Computed values

NiSbF [Pmn21]; r2SCAN; Drude plasma frequency: 1.66 eV; r.m.s. Fermi speed: 2.93 ×10⁵ m/s; interconnect figure of merit ρλ: 59.1 ×10⁻¹⁶ Ω m²; minimum unscreened plasma frequency: 0.69 eV; maximum plasma frequency: 2.26 eV; product of resistivity and electron mean free path along the most favourable axis: 34.6 ×10⁻¹⁶ Ω m²
LaCuAs2 [I4/mmm]; r2SCAN; real permittivity ε′ at 633 nm: 5.9; ε2 at 633 nm: 11
CaRhAl5 [P4/mmm]; r2SCAN; Drude plasma frequency: 4.82 eV; r.m.s. Fermi speed: 7.31 ×10⁵ m/s; interconnect figure of merit ρλ: 16.2 ×10⁻¹⁶ Ω m²; minimum unscreened plasma frequency: 4.19 eV; maximum plasma frequency: 5.10 eV; product of resistivity and electron mean free path along the most favourable axis: 14.2 ×10⁻¹⁶ Ω m²
Ge42Si22Te36 glass; r2SCAN with HSE06's shift (remark: a learned potential made the glass); refractive index n at λ = 1550 nm: 4.314
Ga2PtLaSi [No. 107]; r2SCAN; stiffness matrix element C11: 156 GPa; stiffness matrix element C12: 68.5 GPa; stiffness matrix element C13: 76.1 GPa; stiffness matrix element C33: 161 GPa; stiffness matrix element C44: 59.8 GPa; stiffness matrix element C66: 53.0 GPa
Zr2TaNbO8F2 [P2], +2.25% biaxial strain in the (001) plane; PET-OMAD-S (machine-learned potential) (remark: without LO-TO splitting); highest optical phonon frequency at Γ: 884 cm⁻¹
Pb3SnSe4 [C2/m]; PET-OMat-S (machine-learned potential); highest zone-center phonon frequency of the computed cell: 137.2 cm⁻¹
face-centered cubic Al (111) grown on tetragonal SrMoO4 (112), lattice match 3; r2SCAN+rVV10; minimum interfacial distance: 1.80 Å; dipole-induced potential shift at the interface: 0.700 eV
ScSr3P3 [No. 14], O_P center, site 4e at 0.38 0.08 0.66; r2SCAN+rVV10 with HSE06 band edges; trap level Et − Ev (0/+): 1.94 eV; trap depth Ec − Et (0/+): 0.41 eV
VSi2 deposited on Ge (100); r2SCAN; specific interfacial energy: 1.64 J/m²
cubic BAs [F-43m], (110) surface, ending in BAs over BAs, from the bulk band edges; r2SCAN; surface ionisation energy: 5.2 eV
MoLaN3 [No. 26]; r2SCAN; heat of formation: -1.1 eV per atom
monoclinic calcium gallate, (100) face; r2SCAN; surface energy σ: 0.9 J/m²
SnAuCu [No. 131]; HSE06; computed energy band gap: 0.0 eV
RhMo2Ta3 [No. 123]; r2SCAN; stiffness matrix element C11: 393 GPa; stiffness matrix element C12: 194 GPa; stiffness matrix element C13: 153 GPa; stiffness matrix element C33: 412 GPa; stiffness matrix element C44: 51.9 GPa; stiffness matrix element C66: 69.0 GPa
NaPt3O6 [Cmmm]; r2SCAN; heat of formation: -0.9 eV per atom
AlSr2BaO4F [No. 140], Ge_Al center, 1 in 4; DD-r2SCANH; computed maximum gap around the Fermi energy: 4.093 eV; computed electronic gap between occupied and empty levels: 2.564 eV; total spin moment per cell: 1 μ_B; maximum spin magnetic moment on a single atom: 0.190 μ_B
LaTi0.625Y0.375O3 [No. 62], configurationally random alloy; r2SCAN+U; avg. NN spacing (Ti–O): 2.08 Å; avg. NN spacing (Y–O): 2.23 Å
MgAg2Te2 [No. 164], (01-11) face; r2SCAN+rVV10; surface energy σ: 0.4 J/m²
CdSrGeCl6 [No. 102]; r2SCAN+rVV10; EFG tensor eigenvalue Vzz for Ge: -1.05 ×10²¹ V/m²; germanium electric field gradient (EFG) asymmetry parameter: 0.37; Ge NQCC (absolute value): 4.96 MHz; Ge NQR frequency ν_NQR (highest line): 0.817 MHz
TlMnF6 [R-3]; r2SCAN; heat of formation: -2.4 eV per atom
Pt3Pd6CaSr2 [No. 166]; r2SCAN; EFG tensor eigenvalue Vzz for Sr: 1.13 ×10²¹ V/m²; strontium electric field gradient (EFG) asymmetry parameter: 0.00; Sr NQCC (absolute value): 8.33 MHz; Sr NQR frequency ν_NQR (highest line): 1.39 MHz; EFG tensor eigenvalue Vzz for Ca: 3.96 ×10²¹ V/m²; calcium electric field gradient (EFG) asymmetry parameter: 0.00
EuDy2S4 [Pnma]; r2SCAN (remark: without LO-TO splitting); highest optical phonon frequency at Γ: 342 cm⁻¹
CuBiSrTe3 [No. 11]; r2SCAN+rVV10; shear modulus of elasticity: 19.6 GPa; E: 50.1 GPa; Poisson's ratio: 0.28; density: 6.53 g cm⁻³; B: 37.1 GPa; universal anisotropy: 0.91
LaPdAs2 [Cmcm]; r2SCAN; average Bader volume of La: 22.6 Å3; average Bader volume of Pd: 18.9 Å3; average Bader volume of As: 22.7 Å3
TaLu3O7 [No. 20], (011) face; r2SCAN; surface ionisation energy: 6.3 eV
NiIrZnIn [F-43m]; r2SCAN; Drude plasma frequency: 5.80 eV; r.m.s. Fermi speed: 6.63 ×10⁵ m/s; interconnect figure of merit ρλ: 11.4 ×10⁻¹⁶ Ω m²; spin polarization of the current: 29 %
Ga2Ca5As6 [No. 55], conduction electrons; r2SCAN + spin-orbit coupling (remark: The undoped crystal's own electrons and holes change the coefficient by 10 μV/K or more up to 10¹⁹ per cm³ at 600 K and up to 10¹⁹ at 900 K, and the second set's often at heavier doping and lower temperature too. Those values hang on the gap, and on giving electrons and holes the same relaxation time. r2SCAN usually makes a gap too narrow. HSE06 gives these bands a gap of 0.69 eV); Seebeck coefficient at 300 K and a carrier concentration of 1e+18 cm⁻³: -442 uV/K; Seebeck coefficient at 300 K and a carrier concentration of 1e+19 cm⁻³: -254 uV/K; Seebeck coefficient at 300 K and a carrier concentration of 1e+20 cm⁻³: -99 uV/K; Seebeck coefficient at 300 K and a carrier concentration of 1e+21 cm⁻³: -13 uV/K
La2TaMoN5 [P21]; r2SCAN; bulk elastic modulus: 86 GPa
Sn2Ge5 [No. 2], neutral V_Sn center (next to 2 Ge and 2 Sn), 28-atom cell; r2SCAN+SOC; density of states within about 0.4 eV of the Fermi energy: 0.231 states/eV per atom
Cr2Ti3 [No. 166]; BEEF-vdW; lowest optical-branch frequency at the BZ center (negative for an imaginary mode): 171.4 cm⁻¹
Al8Mn4Yb [No. 139]; r2SCAN; maximum sphere-projected spin moment: 2.78 μ_B; total energy of the lowest non-AM ordering minus that of the lowest AM ordering: -62 meV per magnetic atom